Within r²SCAN, PdIr2F9 [P321] is found to have a vibrational entropy (50 K) of 32 J/(mol K), a vibrational entropy (100 K) of 96 J/(mol K), a vibrational entropy (200 K) of 215 J/(mol K), a vibrational entropy (298 K) of 307 J/(mol K), a vibrational entropy (600 K) of 496 J/(mol K) and a vibrational entropy (1000 K) of 643 J/(mol K). Within r2SCAN+rVV10, Se2Te3Y6Zn [#12] is found to have an energy above hull of 0.0 meV/atom, a cohesive energy of 4.96 eV/atom, a states at Fermi level of 0.35 per eV per atom, an unenhanced Sommerfeld coefficient of 10.0 mJ/(mol K²), a density of 5.91 g/cm³ and a formation energy with spin-orbit coupling of -1.568 eV/atom. Within PBEsol+DMFT, CoSi2WZr [#119] (+3% (001) biaxial strain, out-of-plane dimension fixed) is found to have an electronic heat capacity coefficient γ of 22.080 mJ/(mol K²). Within r²SCAN, Nb2Ru3Ta [#51] is found to have an energy above hull of 5 meV/atom, a cohesive energy of 6.97 eV/atom, a states at Fermi level of 0.34 per eV per atom, an unenhanced Sommerfeld coefficient of 4.80 mJ/(mol K²), a density of 11.74 g/cm³ and a formation energy with spin-orbit coupling of -0.353 eV/atom.